Calculated properties

Formula, Symmetry, Method, Result
ZrSi7C8, P3m1, DFT (PBE), volume of the unit cell (16 atoms) 178.8 Å³
ε-Bi2O3, -, hybrid DFT (HSE06), volume of the unit cell 383.3 Å³; number of formula units Z 4
TiNi2Si2Bi, P4mm, DFT (r2SCAN), cell volume V (18 atoms) 291.6 Å³
Zr2FeIr, "P4/mmm, tetragonal", MACE-MPA-0 (machine-learned potential), unit cell volume (Z = 1) 69.25 Å³; volume per atom 17.31 Å³
Zn3BeN2O, P4/mmm, MACE-MPA-0 (machine-learned potential), unit cell volume 73.13 Å³; number of formula units Z 1
SrAlSiN3, "Cc, monoclinic", DFT (r2SCAN), cell volume V 293.3 Å³; number of formula units Z 4; volume per atom 12.22 Å³
AgNi5Sn2, Pm, MACE-MPA-0 (machine-learned potential), unit-cell volume (Z = 1) 111.0 Å³; volume per atom 13.88 Å³
BiCuO2, "C2/c, monoclinic", r2SCAN+rVV10, unit cell volume (Z = 4) 272.6 Å³
KAg2PS4, "I-42m, tetragonal", DFT (PBEsol), volume of the conventional unit cell (Z = 2) 350.4 Å³
CsTi2Cl7, "P21/m, monoclinic", DFT (r2SCAN), volume of the unit cell (Z = 2) 553.2 Å³
CaRhIn, "Pnma, orthorhombic", r2SCAN+rVV10, unit cell volume 257.9 Å³; number of atoms in the cell 12
Ca, "I4/mmm, tetragonal", PET-OMat-S (machine-learned potential), conventional cell volume 84.11 Å³; number of atoms in the cell 2
Sr3SnGe2F18, "Immm, orthorhombic", DFT (r2SCAN), unit cell volume 934.5 Å³; number of atoms in the cell 48
Heusler MnCo2Ge, -, DFT (PBEsol), volume of the unit cell (Z = 4) 182.1 Å³
Sc2AsSb, "Imma, orthorhombic", DFT (PBEsol), unit cell volume 709.6 Å³; number of formula units Z 8; volume per atom 22.17 Å³
La2O3, "Pbcn, orthorhombic", DFT (r2SCAN), unit cell volume 345.0 Å³; number of atoms in the cell 20; volume per atom 17.25 Å³
BeZn2Te3, "P3m1, trigonal", SevenNet-l3i5 (machine-learned potential), conventional cell volume (6 atoms) 164.9 Å³; volume per atom 27.49 Å³
MgCd2Se3, "P-3m1, trigonal", DFT (PBEsol), unit cell volume 130.0 Å³; number of formula units Z 1; volume per atom 21.66 Å³
Gd2Ge2O7, "P1, triclinic", DFT (r2SCAN), cell volume 859.3 Å³; number of formula units Z 6; volume per atom 13.02 Å³
In3AlGaP5, "Cm, monoclinic", r2SCAN+rVV10, conventional cell volume 464.8 Å³; number of formula units Z 2
SiC, "Amm2, orthorhombic", GFN1-xTB (tight binding), unit cell volume (Z = 8) 183.0 Å³
B20-type MnGe, -, PET-OMat-S (machine-learned potential), cell volume V 109.2 Å³; number of atoms in the cell 8; volume per atom 13.65 Å³
CaCdBe6S8, "P-42m, tetragonal", MACE-MPA-0 (machine-learned potential), volume of the conventional unit cell (16 atoms) 282.6 Å³; volume per atom 17.66 Å³
B2 CoAl, Pm-3m, optB88-vdW, conventional cell volume 23.02 Å³; number of formula units Z 1; volume per atom 11.51 Å³